1. L12 GaFe3 in Pm-3m, no. 221: PET-OMat-S (machine-learned potential) volume of the conventional unit cell (4 atoms) 48.83 Å³
2. ordered ZrSi0.75Ge1.25 in Cm, no. 8: HSE06 volume of the conventional unit cell (24 atoms) 419.6 Å³
3. Ir2Ti2Gd in Fmmm, no. 69: PBEsol volume of the conventional unit cell (Z = 4) 377.6 Å³
4. YRb3Cl6 in R-3, no. 148: PBEsol volume of the conventional unit cell (hexagonal axes) 1039 Å³, number of formula units Z 3
5. alpha-CsCl in Pm-3m, no. 221: PBEsol volume of the conventional unit cell 67.06 Å³, number of formula units Z 1
6. MgCu2SiS2Se2 in C2: HSE06 volume of the conventional unit cell 327.4 Å³, number of atoms in the cell 16
7. KRbSiS3 in C2/m, no. 12: HSE06 volume of the conventional unit cell (Z = 4) 702.5 Å³, volume per atom 29.27 Å³
8. MnFeO2 in C2/m: r²SCAN+U volume of the conventional unit cell 84.80 Å³, number of atoms in the cell 8
9. VHfCa2Sb4 in P2/m, no. 10: MACE-MPA-0 (machine-learned potential) volume of the conventional unit cell 217.0 Å³, number of atoms in the cell 8
10. BaGe2As2 in P4_2mc, no. 105: r²SCAN+rVV10 volume of the conventional unit cell 529.2 Å³, number of formula units Z 4
11. CoNi2K2F9 in Cmmm, no. 65: r²SCAN+U volume of the conventional unit cell 370.2 Å³, number of atoms in the cell 28
12. AlB4NP4 in R3m, no. 160: PBEsol volume of the conventional unit cell (hexagonal axes, 30 atoms) 348.3 Å³